First-principles data

| formula | symmetry | theory | volume of the unit cell (4 atoms) [Å³] |
|---|---|---|---|
| Cu | Fm-3m | rev-vdW-DF2 | 46.79 |